Calculated properties

[r2SCAN meta-GGA] Ni2GeSi [Pmc2_1]: total magnetic moment = 0.00 μB per formula unit
[r²SCAN+U] FeZrO4 [Pc]: total magnetic moment = 0.00 μB per formula unit
[r2SCAN meta-GGA] Sb2O3 [P42/nmc]: total magnetic moment = 0.00 μB per formula unit
[HSE06 hybrid DFT] FePt4 [C2/m] (remark: another spin order may be lower): total magnetic moment = 5.08 μB per formula unit
[HSE06 hybrid DFT] Sc2Fe3Cu [P6_3/mmc]: total magnetic moment = 6.10 μB per formula unit
[r²SCAN+rVV10] ilmenite-type magnesium metastannate [R-3]: total magnetic moment = 0.00 μB per formula unit
[HSE06 hybrid DFT] La2MgB2O7 [P-42_1m]: total magnetic moment = 0.00 μB per formula unit
[r²SCAN+rVV10] Pb2TiFeO6 [P4/mmm] (remark: another spin order may be lower): total magnetic moment = 3.93 μB per formula unit
[r2SCAN meta-GGA] RbCdHfF7 [Cmcm]: total magnetic moment = 0.00 μB per formula unit
[r2SCAN meta-GGA] CaHgTi2O6 [P4_22_12]: total magnetic moment = 0.00 μB per formula unit
[r2SCAN meta-GGA] Sc2IrAu [Fm-3m]: total magnetic moment = 0.00 μB per formula unit
[rev-vdW-DF2] Li2Ba2LaN3 [P3m1]: total magnetic moment = 0.00 μB per formula unit
[r2SCAN meta-GGA] Cs3Ir8O16 [C2/m] (remark: the magnetic order is undecided): total magnetic moment = 0.00 μB per formula unit
[r2SCAN meta-GGA] Cs4Dy3BiS8 [R-3m] (remark: 4f moments left out): total magnetic moment = 0.00 μB per formula unit
[r2SCAN meta-GGA] MnFe3 [P4/mmm]: total magnetic moment = 0.00 μB per formula unit
[OFR2] WMnFeZn [F-43m] (remark: another spin order may be lower): total magnetic moment = 0.88 μB per formula unit
[r²SCAN+U] Mg4HgV3P16O48 [P-1] (remark: the magnetic order is undecided): total magnetic moment = 9.00 μB per formula unit
[r2SCAN meta-GGA] CeFe4Al8 [I4/mmm]: total magnetic moment = 0.29 μB per formula unit
[r²SCANh] Zn2SiO4 [Pbca]: total magnetic moment = 0.00 μB per formula unit
[HSE06 hybrid DFT] Sr7Ag8Sn(AsO4)8 [P1]: total magnetic moment = 0.00 μB per formula unit
[r²SCAN+U] Fe5SiO8 [P2_1/c]: total magnetic moment = 0.00 μB per formula unit
[GGA-PBEsol] TiNb2Mn3 [P4/mmm]: total magnetic moment = 0.22 μB per formula unit
[r2SCAN meta-GGA] MnCuAs [Pnma]: total magnetic moment = 0.00 μB per formula unit
[r²SCAN+rVV10] YBiO3 [R3c]: total magnetic moment = 0.00 μB per formula unit